* tetragonal TiPt8 [I4/mmm, No. 139]: SevenNet-0 (machine-learned potential) unit cell volume 279.8 Å³, number of atoms in the cell 18, volume per atom 15.54 Å³
* rhombohedral CsLaS2 [R-3m, No. 166]: PET-OMat-S (machine-learned potential) unit cell volume (hexagonal axes, 12 atoms) 397.0 Å³
* Sc4ZrN4 [I4/m]: DFT-r2SCAN unit cell volume 232.7 Å³, number of formula units Z 2
* rhombohedral RbKLiAlH6 [R-3m, No. 166]: DFT-r2SCAN unit cell volume (hexagonal axes, 60 atoms) 768.6 Å³
* rhombohedral Sc2O3 [R-3, No. 148]: SevenNet-0 (machine-learned potential) unit cell volume (hexagonal axes) 377.5 Å³, number of formula units Z 6
* Zr2MoCu [P4/mmm]: MACE-MPA-0 (machine-learned potential) unit cell volume (4 atoms) 72.73 Å³, volume per atom 18.18 Å³
* monoclinic NaAl2S3I [Cm, No. 8]: DFT-r2SCAN unit cell volume 371.9 Å³, number of atoms in the cell 14
* rhombohedral Pd5Ge [R32, No. 155]: DFT-HSE06 unit cell volume (hexagonal axes, 18 atoms) 265.9 Å³